fluorite-type Al<sub>2</sub>Cu was studied in HSE06 (remark: doubtful: it includes the strain energy of another functional's geometry), where its energy relative to the I4/mcm phase equals -24.51 meV per atom.